DFT results

r²SCAN+rVV10 run on HfTl₂Cl₄F₂ (#12) finished: shortest Hf–F bond length = 1.97 Å, shortest Hf–Cl bond length = 2.47 Å, shortest Tl–F bond length = 2.78 Å
r²SCAN run on Al₃Pd₃Mg (#166) finished: shortest Pd–Al bond length = 2.58 Å, shortest Mg–Pd bond length = 2.65 Å
r²SCAN run on NaGeS₂ (#10) finished: shortest Ge–S bond length = 2.15 Å, shortest Na–S bond length = 2.81 Å
r²SCAN run on Pt₃Ba (#166) finished: minimum Pt–Pt interatomic distance = 2.65 Å, shortest Ba–Pt bond length = 2.97 Å
r²SCAN run on NiLa₂Ge₃ (#191) finished: shortest Ni–Ge bond length = 2.32 Å, shortest La–Ge bond length = 3.23 Å
r²SCAN run on Al₂Zn₄Ca (#139) finished: minimum Al–Al interatomic distance = 2.60 Å, minimum Zn–Zn interatomic distance = 2.61 Å, shortest Ca–Zn bond length = 2.95 Å
r²SCAN run on YNaRbF₅ (#15) finished: shortest Y–F bond length = 2.16 Å, shortest Na–F bond length = 2.17 Å, shortest Rb–F bond length = 2.86 Å
r²SCAN run on Rh₆SrSb₄ (#187) finished: shortest Rh–Sb bond length = 2.60 Å, shortest Sr–Sb bond length = 3.23 Å